DFT results

| Compound | Space group | System | Theory | Remark | Result |
|---|---|---|---|---|---|
| Sr2TaNO3 | Cmcm | -2.4% biaxial strain in the (010) plane | PBEsol | doubtful | mean high-frequency relative permittivity 5.962; n_avg (long-wavelength limit, mean over directions) 2.442 |
| Ca4Ga6O12(O2) | R3m | - | r2SCAN | - | stabilisation energy of the self-trapped hole relative to the delocalised hole 1.60 eV; depth of the hole polaron level 3.11 eV |
| tetragonal Al1 Ca1 Pt2 Ti1 | I-4m2, tetragonal | - | r2SCAN | - | Re εr at 633 nm wavelength 5.5; ε″(633 nm) 17 |
| tetragonal Cl3 K2 Na1 | I4/mmm, tetragonal | - | BLYP+SOC | doubtful: it includes the strain energy of another functional's geometry | enthalpy of formation -1.98 eV per atom |
| monoclinic Ac1 Be1 N3 Th1 | P21/m, monoclinic | - | r²SCAN shifted to the HSE06 gap | - | computed offset of the absorption onset above the band gap 0.72 eV; direct absorption onset at α = 10 μm⁻¹ 3.33 eV; α_dir(589 nm) 0.61 per μm; maximum theoretical PV efficiency for a 0.5-micrometer-thick absorber (direct absorption only) 13.9 % |
| monoclinic F7 Nb1 Sr1 | P21/m, monoclinic | - | r2SCAN | without LO-TO splitting | maximum zone-center phonon frequency (no LO-TO splitting) 646 cm^-1 |
| tetragonal Mg3 Ru1 Y2 | P4/mmm, tetragonal | spin-orbit: if heavy | linear response in r²SCAN | - | EPC constant λ 0.23 |
| monolayer WS2 on ZrC(100) | - | - | r²SCAN+rVV10 | - | rigid work of separation 0.498 J m⁻²; interface distance d 3.11 Å; work function Φ of the contact 3.98 eV; ΔE_vac on adding the sheet 0.140 eV |
| TiAuSi | Pnma | - | r2SCAN | - | nearest-neighbour Au–Si distance 2.41 Å; nearest-neighbour Ti–Si distance 2.68 Å |
| rhombohedral Cl2 H1 Na1 | R-3m, rhombohedral | - | r2SCAN | - | mn* parallel to the (001) plane 0.52 m_0; c-axis electron effective mass 0.37 m_0 |
| trigonal Hf3 Sn2 Ta1 | P-3m1, trigonal | using the Ti3TaSn2 cell parameters | PET-OMAD-S (machine-learned potential) | - | shear modulus (VRH average) 68.07 GPa; aggregate Young's modulus Y (VRH) 185.1 GPa; C11 354.7 GPa; C12 192.0 GPa; C13 125.6 GPa; C33 386.3 GPa |
| a-Ge0.6Hf0.4O2 on gallium nitride | - | - | r²SCAN with hybrid band edges | a learned potential made the glass | hole barrier height 1.485 eV |